First-principles data

Q: What does r2SCAN+rVV10 and r2SCAN give for churchite-(Y) (YPO4·2H2O)?
A: The strongest Raman line is 3342 cm-1, the strongest Raman line percent of area is 34, the strongest Raman line efficiency is 110 ×10⁻⁹ per cm per sr, the total Raman efficiency is 320 ×10⁻⁹ per cm per sr and the mean electronic permittivity is 2.75.

Task: estimate the PBEsol result for HfNbC2 (space group No. 59).
Answer: elastic Debye temperature 640.7 K

Q: What does r2SCAN+rVV10 give for glassy SiO2–Al2O3–CaO (75.4 mol% SiO2, 9.3 mol% Al2O3, 15.3 mol% CaO) (remark: a learned potential made the glass)?
A: The density is 2.49 g/cm³.

Q: What does r²SCAN give for Cu2In (space group No. 63) (+0.5% (001) biaxial strain)?
A: The lowest optical phonon at the zone centre (negative if imaginary) is 75.32 cm⁻¹.

Task: estimate the r²SCAN result for Na3Sc2IrO6 (space group No. 12).
Answer: density 5.49 g/cm³, energy above competing phases 23 meV/atom and cohesive energy 5.41 eV/atom

Q: What does r2SCAN+rVV10 give for ZnInGaTeSe3 (space group P1)?
A: The bulk modulus is 39 GPa.

Q: What does r2SCAN+U give for CaFe2O4 (space group No. 62) (temp. 600 K)?
A: The cubic forces at classical thermal displacements percent of harmonic is 21, the four phonon percent of heat carrying phonons scattering is 9 and the tunnelling percent of conductivity is 24.

Task: estimate the r2SCAN+rVV10 result for CsTeS2 (space group P2/c).
Answer: energy above hull 66 meV/atom, cohesive energy 2.99 eV/atom, density 3.68 g/cm³ and formation energy with spin-orbit coupling -0.625 eV/atom

Q: What does r2SCAN+rVV10 give for Ca6Se5S (space group No. 12) (temp. 600 K)?
A: The lattice thermal conductivity within one 100 nm grain (a) is 3.4 W/(m K), the lattice thermal conductivity within one 100 nm grain (b) is 3.2 W/(m K) and the lattice thermal conductivity within one 100 nm grain (c) is 3.4 W/(m K).

Q: What does GFN1-xTB (tight binding) give for Pb4GeSe3Te2 (space group No. 160)?
A: The lowest optical phonon at the zone centre (negative if imaginary) is -110.0 cm⁻¹.

Task: estimate the r²SCAN result for Ca3YAu4 (space group No. 229).
Answer: absorption of a small sphere in water (400 to 700 nm) 36 μm²/μm³ and absorption of a small sphere in water (700 to 1350 nm) 5.5 μm²/μm³

Task: estimate the r²SCAN result for a neutral magnesium-site vacancy (VMg) in MgIn3 (space group No. 221) (Mg-rich limit).
Answer: defect formation energy 0.27 eV

Task: estimate the r²SCAN result for TiPdCu2Zn (space group No. 11).
Answer: volume 13.5 Å³/atom

Q: What does PET-MAD-S 1.6 (machine-learned potential) give for TiWPtAl3 (space group Amm2) (-3% uniaxial strain along [010])?
A: The volume is 15.0 Å³/atom.

Task: estimate the r2SCAN+rVV10 result for Ta2Te3 (space group No. 12) (temp. 300 K).
Answer: median speed (heat carriers along the worst direction) 1.2 km/s and median lifetime (heat carriers along the worst direction) 77 ps

Task: estimate the r2SCAN+rVV10 result for C14H9Fe2O7PS2 (space group P-1).
Answer: field gradient Vzz (P) -1.64 ×10²¹ V/m² and field gradient's asymmetry (P) 0.25

Q: What does r2SCAN+rVV10 give for a fcc Al (111)/orthorhombic Ca3VN3 (010) stack (remark: this method failed a lab check: work of separation)?
A: The work of separation is 1.28 J/m².

Task: estimate the PET-OMAD-S (machine-learned potential) result for K2PdPt2Te4 (space group No. 69).
Answer: volume 29.9 Å³/atom

Q: What does r²SCAN give for Ti3Co4Ge4 (space group No. 71)?
A: The mean Bader charge (Ti) is 1.42 e, the mean Bader charge (Co) is -0.35 e and the mean Bader charge (Ge) is -0.71 e.

Q: What does strained cells' levels (r2SCAN, without spin-orbit coupling) give for chalcopyrite ZnSiAs2?
A: The electrons' deformation potential is 2.6 eV.

Q: What does r2SCAN+rVV10 give for the (112) surface of AgGaSnS4 (space group I-4)?
A: The surface energy is 0.65 J/m2.

Task: estimate the HSE06 result for Ga2SiTe (space group No. 122).
Answer: calculated band gap 1.43 eV

Q: What does r2SCAN+rVV10 give for a fcc Ag (100)/CaFe2O4-type SrIn2O4 (100) stack?
A: The shortest distance across is 2.20 Å and the interface dipole is -0.549 eV.

Task: estimate the r²SCAN result for PdAuO2 (space group No. 12).
Answer: volume 13.6 Å³/atom